Simulation summary

Crystal & Space group & Theory & Volume of the unit cell (Z = 8) [Å³] & Volume per atom [Å³] \\
\hline
Cu₃GaO₆ & P2₁/c, no. 14 & r2SCAN meta-GGA & 756.0 & 9.450 \\